compound & space group & theory & remark & result \\
\hline
4H-SiC/amorphous Ti0.8Ho0.2O1.16N0.5 interface & - & r²SCAN with hybrid band edges & a learned potential made the glass; 4f levels left out & valence-edge offset (barrier for holes) 1.082 eV \\
tetragonal Pd5InP & P4/mmm & r2SCAN meta-GGA & - & √⟨u_c²⟩ of Pd at 298 K 0.075 Å; rms vibrational amplitude of palladium in a direction perpendicular to c at 298 K 0.079 Å; √⟨u_c²⟩ of In at 298 K 0.078 Å; rms vibrational amplitude of indium in a direction perpendicular to c at 298 K 0.079 Å; √⟨u_c²⟩ of P at 298 K 0.077 Å; rms vibrational amplitude of phosphorus in a direction perpendicular to c at 298 K 0.071 Å \\
tetragonal WCoPt2 & I4/mmm & revTPSS & - & calculated band gap E_g 0.00 eV \\
Mg2Co5GaSi2 & P4/mbm & r2SCAN meta-GGA & - & principal EFG component V_zz at the Mg site 0.95 ×10²¹ V/m²; asymmetry parameter of the electric field gradient at Mg 0.52; magnitude of the Mg quadrupole coupling constant 4.59 MHz; highest ν_NQR(Mg) 1.31 MHz; principal EFG component V_zz at the Ga site 1.59 ×10²¹ V/m²; asymmetry parameter of the electric field gradient at Ga 0.00 \\
Ca2P2Se6 & P21/c & r2SCAN meta-GGA & - & minimum P–Se interatomic distance 2.19 Å; minimum Ca–Se interatomic distance 3.01 Å \\
monoclinic BiIrCl6 & C2 & r²SCAN+rVV10 & - & mean Bader atomic volume of bismuth 20.6 Å³; mean Bader atomic volume of iridium 14.9 Å³; mean Bader atomic volume of chlorine 29.3 Å³ \\
monoclinic Ba4RhNBr2 & P2/m & r²SCAN+rVV10 & - & electron effective mass along a direction 2° from [101] 0.35 m_e; m_e* along b 0.47 m_e; electron effective mass along a direction 8° from [10−1] 2.2 m_e \\
orthorhombic PdTe2 & Pnnm & r²SCAN+rVV10 & - & electronic density of states at the Fermi level N(E_F) 0.48 per eV per atom \\